Simulation summary

* C3I3N3 [R-3c]: HSE06+D3(BJ) cell volume V (hexagonal axes, 54 atoms) 1154 Å³